Simulation summary

r2SCAN+rVV10 predicts that Mg(0001) on Si-ended V3Si(111) (A15 structure) has a work of separation of 2.10 J/m², a work of adhesion (at most twice the metal's surface energy) of 1.33 J/m², a contact angle of 0 degrees and a spacing of 1.84 Å. r2SCAN+rVV10 predicts that the Pt₃Sn(111)/Mo-terminated SrMoO₃(001) interface (remark: this method failed its lab check) has a work of separation of 1.91 J/m² and a work of adhesion (at most twice the metal's surface energy) of 1.91 J/m². r2SCAN+rVV10 predicts that Im-3m Li(110) on Pm-3m YbPd(110), fit 2 has a work of separation of 1.50 J/m², a shortest distance across of 2.61 Å and a contact potential of 0.108 eV. r2SCAN+rVV10 predicts that an IrF₃(101̄4)/Rb₂Te(110) stack has a work of separation of 1.63 J/m², a shortest distance across of 2.46 Å and an interface dipole of 3.01 eV. r2SCAN+rVV10 predicts that Im-3m Li(110) on P6/mmm ZrB2(10-11), fit 2 has a work of separation of 2.21 J/m², a shortest distance across of 2.21 Å and a contact potential of -0.787 eV. r2SCAN+rVV10 gives a KDyS₂(0001)/Bi₂O₂S(021) stack a work of separation of 0.72 J/m², a shortest distance across of 2.60 Å and an interface dipole of -2.42 eV. r2SCAN+rVV10 predicts that a Cu(111)/Au(111) stack has a work of separation of 2.87 J/m², a shortest distance across of 2.50 Å and a contact potential of -0.35 eV. r2SCAN+rVV10 gives a hexagonal C(0001)/Ti₅Si₃(0001) stack a work of separation of 1.37 J/m², a shortest distance across of 2.39 Å and a contact potential of 1.46 eV. r2SCAN+rVV10 predicts that a zinc-blende BN(110)/GaS(0001) stack has a work of separation of 0.278 J/m², a shortest distance across of 3.22 Å and an interface dipole of -0.0238 eV. r2SCAN+rVV10 predicts that a MgS(100)/LuNbO₄(110) stack has a work of separation of 0.758 J/m², a shortest distance across of 2.02 Å and an interface dipole of 0.759 eV. r2SCAN+rVV10 predicts that a SiGe(110)/Ag₂BaS₂(0001) stack has a work of separation of 1.00 J/m² and a shortest distance across of 2.21 Å. r2SCAN+rVV10 predicts that P6/mmm SrAg5(0001) on P63/mmc Ti3Al(0001) has a work of separation of 2.80 J/m², a shortest distance across of 2.76 Å and a contact potential of -0.20 eV. r2SCAN+rVV10 predicts that a TaP(103)/Bi₂Te₂S(0001) stack (remark: this method failed a lab check: work of separation) has a work of separation of 0.44 J/m². r2SCAN+rVV10 gives Pnma Ir2Si(010) on R32 Ni3Se2(01-12) a work of separation of 2.15 J/m², a shortest distance across of 2.26 Å and a contact potential of 0.42 eV. r2SCAN+rVV10 predicts that P21 HfZrO4(001) [ferroelectric hafnia (100)] on R-3m BaSiF6(10-10) has a work of separation of 0.55 J/m², a shortest distance across of 2.37 Å and an interface dipole of 0.86 eV. r2SCAN+rVV10 gives the Pb(111)/polar orthorhombic hafnia-type ZrO₂(100) interface (remark: this method failed a lab check: a work of adhesion's change between two substrates) a work of separation of 0.400 J/m², a work of adhesion (at most twice the metal's surface energy) of 0.398 J/m² and a contact angle of 98.4 degrees.